Simulation summary

We ran DFT-r2SCAN on zircon-type ErPO4 (absolute temperature 600 K) and found that its median heat-carrier MFP is 34 nm, its v_median of heat-carrying phonons is 3.5 km/s and its median phonon lifetime (heat-carrying modes) is 10 ps.